First-principles data

Compound & Space group & Theory & Remark & Magnetic moment per formula unit [μB] \\
\hline
BeTl$_2$Br$_4$ & #132 & r2SCAN & - & 0.00 \\
cubic BaZrO3 & Pm-3m & HSEsol & - & 0.00 \\
NiBaSi$_2$ & #63 & r2SCAN & - & 0.00 \\
ZrAsF & #129 & r²SCAN+rVV10 & - & 0.00 \\
Pt$_6$CoFe$_2$Hf$_3$ & #12 & r2SCAN & another spin order may be lower & 5.27 \\
Co$_2$LaB$_2$ & #139 & r2SCAN & - & 0.00 \\
TiFe$_2$O$_5$ & #15 & PBE+U & - & 0.00 \\
AlCoIrMn & #129 & HSE06 & another spin order may be lower & 5.37 \\
Fe$_2$P$_2$O$_7$ & #14 & PBEsol & other calculations of this phase find no net moment & 8.00 \\
Ni5PtZn2 & I4/mmm & BEEF-vdW & - & 2.57 \\
SnPt$_5$Th & #166 & PBEsol & - & 0.00 \\
Rh$_2$Sr$_3$O$_7$ & #139 & PBEsol & - & 1.94 \\
Al$_4$PtNiCo$_2$ & #25 & WC & another spin order may be lower & 1.10 \\
TiSi2 & Fm-3m & PBE & - & 0.41 \\
TlSe & P63/mmc & r²SCAN+rVV10 & - & 0.00 \\
Cu2(CO3)Br2 & C2 & HSE06 & - & 0.00 \\
HfFe2 & Fd-3m & PBE & - & 2.99 \\
CrCe$_8$S$_{17}$ & #12 & r2SCAN & - & 4.00 \\
Fe$_3$W$_3$Ge$_2$ & #47 & rSCAN & another spin order may be lower & 7.15 \\
ScPdSn & F-43m & PBEsol & - & 0.00 \\
Zn3Be2S5 & Cm & HSE06 & - & 0.00 \\
Gd2TiO5 & Pnma & HSE06 & the magnetic order is undecided & 0.00 \\
W$_2$CuLa$_2$Sr$_2$O$_{12}$ & #166 & r2SCAN & another spin order may be lower & 1.00 \\
Fe$_2$AgCsBr$_8$ & #147 & r²SCAN+U+rVV10 & - & 0.00 \\
Al$_{12}$Ba$_8$LiAsO$_{24}$ & #215 & r²SCANh & - & 0.00 \\
Sc$_2$Cu$_3$YS$_6$ & #146 & r2SCAN & - & 0.00 \\
VHfSe$_3$Te & #6 & rev-vdW-DF2 & doubtful: the cell isn't fully relaxed; another spin order may be lower & 1.18 \\
CoFe$_8$ & #139 & GAM & - & 23.52 \\
PbCo$_4$Sc$_5$ & #123 & BLYP+SOC & - & 0.44 \\
Ag2ZnTiSe4 & I-42m & r2SCAN & - & 0.00 \\
Pd$_{12}$MnHf$_3$ & #123 & HISS & another spin order may be lower & 4.82 \\
PtIr$_2$OsNi$_2$ & #123 & r2SCAN & - & 2.11 \\